Task: estimate the r²SCAN result for RbNF6 in R-3.
Answer: field gradient's asymmetry (F) 0.03

Task: estimate the r²SCAN result for Cu₂LiSe₂ in P-3m1, no. 164.
Answer: field gradient's asymmetry (Se) 0.00